Calculated properties

Task: estimate the DFT-PBEsol result for Al$_{3}$Rh$_{2}$Ru (#164).
Answer: density of states N(E) averaged over approximately E$_{F}$ ± 0.4 eV 0.208 states/eV per atom, isotropic shear modulus μ (Hill approximation) 127.2 GPa, Young's modulus E in the Hill approximation 319.3 GPa, ω$_{max}$(Γ) of the simulation cell 335.7 cm-1, mixing energy relative to RuAl and RhAl in the Pm$\bar{3}$m structure -52.16 meV atom⁻¹ and VRH Poisson's ratio 0.255

Q: What does rev-vdW-DF2 give for VBiC$_{2}$ (#156)?
A: The density of states N(E) averaged over approximately E$_{F}$ ± 0.4 eV is 0.426 states/eV per atom.